Formula; Space group; Functional; Reflectance at a wavelength of 450 nm [%]; Reflectance at a wavelength of 550 nm [%]; Reflectance at a wavelength of 633 nm [%]; Reflectance at a wavelength of 650 nm [%]
tetragonal Sr₂IrCu₃Sn₄; P4̄m2; r2SCAN meta-GGA; 44; 49; 63; 65
NbO-type MoN; -; r2SCAN meta-GGA; 56; 49; 59; 61
A15 Fe; Pm3̄n; r2SCAN meta-GGA; 52; 59; 57; 56
monoclinic IrZn₄Ga; C2/c; r2SCAN meta-GGA; 52; 57; 57; 57
tetragonal LaZnIn₅; P4/mmm; r2SCAN meta-GGA; 64; 72; 73; 73
La2VZnN; P4/mmm; r2SCAN meta-GGA; 58; 53; 52; 53
Sr2Pt4Ga3Sn; P-4m2; r2SCAN meta-GGA; 55; 64; 65; 64
orthorhombic ScFeGa; Imma; r2SCAN meta-GGA; 44; 50; 54; 54
hexagonal EuIn₂P₂; P6₃/mmc; r2SCAN+rVV10; 43; 35; 31; 31
monoclinic La₂Pd₃Sn₂; C2/m; r2SCAN meta-GGA; 51; 51; 55; 56
tetragonal SrIrZn₂Ga; P4/mmm; r2SCAN meta-GGA; 43; 37; 37; 36
AuIn; Cmcm; r2SCAN meta-GGA; 80; 79; 77; 77
monoclinic Y₂IrGa; P2₁/m; r2SCAN meta-GGA; 46; 50; 54; 54
hexagonal Zr₆FeAu₂; P6̄2m; r2SCAN meta-GGA; 53; 53; 57; 56
Sc6GaAl; P4/mmm; r2SCAN meta-GGA; 40; 56; 59; 58
Sc5As4S; Immm; r2SCAN meta-GGA; 39; 39; 37; 37
Sc3Ni7Cu2; R-3m; r2SCAN meta-GGA; 57; 63; 66; 66
tetragonal Co₃RhAl₄; P4/mmm; r2SCAN meta-GGA; 42; 47; 49; 49
tetragonal Mn₂Al₃; I4/mmm; r2SCAN meta-GGA; 57; 58; 59; 60
tetragonal NdRhSi₃; I4mm; r2SCAN meta-GGA; 51; 55; 56; 56
YIr2Sn2; P4/nmm; r2SCAN meta-GGA; 43; 50; 50; 50
tetragonal SrIrAlSi₂; I4̄m2; r2SCAN meta-GGA; 47; 48; 51; 50
monoclinic La₄IrPTe₂; P2/m; r2SCAN+rVV10; 38; 38; 33; 32
monoclinic Pd₄SnSb; C2/m; r2SCAN meta-GGA; 49; 53; 58; 58
Ti2PSe; R3m; r2SCAN meta-GGA; 35; 42; 47; 49
tetragonal Ba₂Au₄Ge₃Bi; P4̄m2; r2SCAN meta-GGA; 50; 48; 46; 49
tetragonal LaNiPtGa₂; P4/nmm; r2SCAN meta-GGA; 47; 55; 54; 54
tetragonal Ba₂Pd₄PtSb₃; P4̄m2; r2SCAN meta-GGA; 33; 50; 47; 47
orthorhombic La₃MgN; Pmmm; r2SCAN+rVV10; 45; 54; 61; 60
rhombohedral Ba₃CaY₃Te₈; R3̄m; r2SCAN+rVV10; 31; 23; 20; 20
monoclinic Y₆SiP₂S₃; C2/m; r2SCAN meta-GGA; 27; 26; 28; 28
hexagonal Ti₃Ni₂Cu₃; P6̄2m; r2SCAN meta-GGA; 55; 52; 56; 56